First-principles data

* sodium manganese sulfide (NaMnS$_{2}$) [I-42d, tetragonal]: r²SCAN cell volume V 334.7 Å³, number of atoms in the cell 16
* sodium yttrium sulfide (NaYS$_{2}$) [R-3m, rhombohedral]: LDA cell volume V (hexagonal axes) 255.2 Å³, number of formula units Z 3
* indium aluminum gallium oxide (In$_{4}$AlGa$_{3}$O$_{12}$) [R3, rhombohedral]: GGA-PBE cell volume V (hexagonal axes) 687.4 Å³, number of formula units Z 3
* BeGeSb$_{2}$ [I-42d, tetragonal]: HSE06 cell volume V (16 atoms) 402.7 Å³
* In8Se3S [Cm]: PET-MAD-S 1.6 (machine-learned potential) cell volume V (24 atoms) 633.6 Å³
* V-Ru compound V$_{3}$Ru$_{5}$ [Pbam, orthorhombic]: r²SCAN cell volume V 215.2 Å³, number of atoms in the cell 16
* Sc-Ag-Ga compound Sc$_{4}$Ag$_{3}$Ga [P4/mmm, tetragonal]: r²SCAN cell volume V 157.0 Å³, number of atoms in the cell 8, volume per atom 19.62 Å³
* Hf$_{4}$MgN$_{2}$O [P-6m2, hexagonal]: r²SCAN cell volume V 114.8 Å³, number of formula units Z 1
* SbPS$_{3}$ [Pmn2$_{1}$, orthorhombic]: r2SCAN+D3(BJ) cell volume V (20 atoms) 460.4 Å³
* zirconium aluminum tin silicide (Zr$_{30}$AlSn$_{18}$Si$_{5}$) [R-3m, rhombohedral]: r²SCAN cell volume V (hexagonal axes) 3454 Å³, number of atoms in the cell 162
* Zr$_{3}$S$_{4}$Te$_{2}$ [P-3m1, trigonal]: r2SCAN+rVV10 cell volume V 229.4 Å³, number of formula units Z 1
* SrGaAsO [P63mc]: HSE06 cell volume V (Z = 2) 166.6 Å³, volume per atom 20.83 Å³
* potassium strontium arsenide (KSrAs) [P4/nmm, tetragonal]: r2SCAN+rVV10 cell volume V 224.3 Å³, number of formula units Z 2
* Ir4CoAl5 [P4/mmm]: SevenNet-0 (machine-learned potential) cell volume V (Z = 1) 132.9 Å³
* mercury ruthenium fluoride (HgRuF$_{6}$) [P-1, triclinic]: r²SCAN cell volume V 114.7 Å³, number of formula units Z 1, volume per atom 14.34 Å³
* Ni$_{2}$P$_{2}$S$_{3}$Se$_{3}$ [R3, rhombohedral]: r2SCAN+rVV10 cell volume V (hexagonal axes) 597.4 Å³, number of formula units Z 3
* ScHfP [P4/nmm]: PET-OMAD-S (machine-learned potential) cell volume V (Z = 2) 109.1 Å³, volume per atom 18.18 Å³
* scandium molybdenum carbide (ScMo$_{2}$C$_{3}$) [Immm, orthorhombic]: r²SCAN cell volume V (12 atoms) 128.9 Å³, volume per atom 10.74 Å³
* SbNbO$_{4}$ [Cmc2$_{1}$, orthorhombic]: GGA-PBEsol cell volume V (Z = 4) 330.1 Å³
* magnesium cobalt phosphide (MgCo$_{2}$P$_{2}$) [I4/mmm, tetragonal]: r²SCAN cell volume V 126.9 Å³, number of formula units Z 2, volume per atom 12.69 Å³
* SiC [P3m1]: PBE+rVV10L cell volume V 104.6 Å³, number of atoms in the cell 10
* HSbS2 [C2/m]: MACE-MPA-0+D3(BJ) (machine-learned potential) cell volume V (Z = 4) 344.7 Å³
* LaIrPH [P4/nmm, tetragonal]: r²SCAN cell volume V (8 atoms) 131.5 Å³, volume per atom 16.44 Å³
* Sn3Ge3As8 [R3]: GGA-PBE cell volume V (hexagonal axes) 1096 Å³, number of formula units Z 3
* ZrVO$_{4}$F [C2/m, monoclinic]: HSE06 cell volume V (Z = 4) 375.3 Å³
* calcium sulfide (CaS$_{2}$) [I4/mcm, tetragonal]: LDA cell volume V 233.9 Å³, number of formula units Z 4
* copper manganese chloride (Cu$_{3}$Mn$_{2}$Cl$_{10}$) [C2/m, monoclinic]: r²SCAN cell volume V (Z = 2) 618.3 Å³
* Ir-Cu-Al compound IrCuAl$_{2}$ [P4/mmm, tetragonal]: LDA cell volume V 51.33 Å³, number of atoms in the cell 4
* kagome metal CsTi$_{3}$Bi$_{5}$: r2SCAN+rVV10 cell volume V (9 atoms) 272.1 Å³
* AgInP$_{2}$Se$_{6}$ [P-31c, trigonal]: r²SCAN cell volume V (Z = 2) 516.6 Å³
* ZrTiVN3 [Imm2]: r²SCAN cell volume V 121.9 Å³, number of atoms in the cell 12
* calcium lutetium ruthenium boride (CaLuRu$_{2}$B$_{4}$) [P2$_{1}$/m, monoclinic]: r²SCAN cell volume V (16 atoms) 194.4 Å³